Calculations on the Ta 4f7/2 core level of C40 TaSi2 (P6222) with HSE06 yield a core-electron binding energy (CEBE) measured from the Fermi level of 22.21 eV.
Calculations on the platinum 4f7/2 core state in Pt2SnY2 (C2/c, #15) with HSE06 yield a core-electron binding energy (CEBE) measured from the Fermi level of 70.76 eV.
Calculations on the C 1s core level of B13C2 (R-3m) with HSE06 yield a core-electron binding energy (CEBE) measured from the Fermi level of 280.39 eV.
Calculations on the In 3d5/2 core level of PtIn2 (Fm-3m) with HSE06 yield a core-electron binding energy (CEBE) measured from the Fermi level of 441.25 eV.
Calculations on the calcium 2p3/2 core state in AlBaCa (I4mm, #107) with HSE06 yield a core-electron binding energy (CEBE) measured from the Fermi level of 345.34 eV.